{"formula": "BMg3N3", "sg": "P4/mmm, no. 123", "xc": "AM05", "cell volume V [Å³]": 75.14, "number of atoms in the cell": 7}
{"formula": "Na2ZnTe2", "sg": "Ibam", "xc": "DFT (PBE)", "cell volume V [Å³]": 595.2, "number of atoms in the cell": 20}